DFT results

r²SCAN+U run on β-CrPO4(001) surface, half a plane of Cr termination above O, from the bulk band edges finished: surface ionization potential = 5.9 eV
r²SCAN run on BaZrPd2Sb2 (P-3m1), (11-20) surface, 9.1 Å film finished: surface ionization potential = 3.6 eV
r²SCAN+rVV10 run on Cu2SiTe3 (Cc), (021) surface, ending in half a plane of Te over Cu, Te and Si, from the bulk band edges finished: surface ionization potential = 4.5 eV
r²SCAN+rVV10 run on B3 BeS(110) surface finished: surface ionization potential = 6.7 eV
rMS-RPBEl run on PbFI, sheet finished: ionization potential = 6.5 eV
r²SCAN run on γ-Ca2GeO4(110) surface, GeO termination above 2 O and O, from the bulk band edges finished: surface ionization potential = 6.7 eV
HSE run on OsNd2NaO6(001) surface (P21/c), half a plane of Nd termination above O, O, O, NaOs, O, O, O, 2 Nd and O, from the bulk band edges (remark: 4f levels left out) finished: surface ionization potential = 3.6 eV
r²SCAN run on orthorhombic Mo3In2O12(100) surface, O termination above O and MoO, from the bulk band edges finished: surface ionization potential = 8.8 eV